Computed values

When La2SiO5 (100)/Ba2OTe (001) is calculated with r²SCAN+rVV10 with HSE06 band edges, the valence offset (film less substrate) is -2.55 eV and the conduction offset (film less substrate) is 1.28 eV. We ran r²SCAN+rVV10 with HSE06 band edges on SrIn2O4 (100)/MoSe2 (0001) and found that its valence offset (film less substrate) is -1.41 eV and its conduction offset (film less substrate) is 0.678 eV. We ran r²SCAN+rVV10 with HSE06 band edges on RbH (100)/BaHCl (001) and found that its valence offset (film less substrate) is 0.76 eV and its conduction offset (film less substrate) is 0.22 eV. We ran r²SCAN+rVV10 with HSE06 band edges on AlInAs2 (001) [zincblende (100)]/MgGeAs2 (001) (remark: not checked against measurements) and found that its valence offset (film less substrate) is -0.03 eV and its conduction offset (film less substrate) is -0.15 eV. When R-3m B6As(10-11) on F-43m GaN(110) is calculated with r²SCAN+rVV10 with HSE06 band edges, the valence offset (film less substrate) is 0.27 eV and the conduction offset (film less substrate) is 0.66 eV. We ran HSE on InGaAs2 (100) [zincblende (110)]/InGaP2 (100) [zincblende (110)] (remark: not checked against measurements) and found that its valence offset (film less substrate) is 0.54 eV and its conduction offset (film less substrate) is -0.67 eV. When Ba3As14 (010)/In2O3 (110) is calculated with r²SCAN+rVV10 with HSE06 band edges, the valence offset (film less substrate) is 2.20 eV and the conduction offset (film less substrate) is 1.36 eV. We ran r²SCAN+rVV10 with HSE06 band edges on AgLaOS (102)/Mg2Sn (111) and found that its valence offset (film less substrate) is -2.30 eV and its conduction offset (film less substrate) is 0.05 eV.